Calculated properties

* Li4Yb3SnBi2 [I4mm]: r2SCAN+rVV10 formation enthalpy -0.69 eV per atom
* SrPbPI, sheet, two layers, turned 180°, Pb over Sr: rev-vdW-DF2 bilayer E_bind per unit area 0.264 J m⁻²
* AgTiO(AsO4) [P21/c]: r2SCAN meta-GGA density ρ 5.17 g/cm^3, decomposition energy (negative if stable) 0 meV atom⁻¹, atomisation energy per atom 4.96 eV per atom
* LiCr2WO6 [R3]: r2SCAN meta-GGA density ρ 6.46 g/cm^3, decomposition energy (negative if stable) 87 meV atom⁻¹, atomisation energy per atom 5.65 eV per atom
* β-GaSe [P63/mmc], isolated sheet, 2 layers: PBEsol+D3(BJ) valence band maximum below the vacuum level 5.45 eV; vs measured: GaSe (phase not stated): surface ionisation energy 5.4 eV
* Rb2GeBr2Cl2 [Fmm2]: r2SCAN+rVV10 mean atomic volume 33.1 A^3/atom
* 4H-SiC, doped with 10^18.6 cm⁻³ Al, grown at 2200 °C with anion share 1 and 10^−1 bar of hydrogen: VASP (PBEsol) (remark: hydrogen from H2 or its compound with the anion, whichever gives it the lower chemical potential) log10 of the hole concentration in cm⁻³ 17.91, log10(compensating charge concentration [cm^-3]) 15.01, supersaturation Δμ -1.53 eV
* BeCN2 [Cc]: r2SCAN+rVV10 density ρ 2.27 g/cm^3, decomposition energy (negative if stable) -82 meV atom⁻¹, atomisation energy per atom 5.92 eV per atom